revPBE run on Li2CdPb in Fm-3m finished: volume of the unit cell = 339.0 Å³, number of atoms in the cell = 16
DFT-PBEsol run on Y3BiTa2O12 in P2/c finished: cell volume = 445.7 Å³, number of formula units Z = 2